Computed values

Calculations on Zr2Mn5AlB2 [P4/mbm] with DFT (r2SCAN) yield a magnetic moment per atom of 0.93 μB per atom.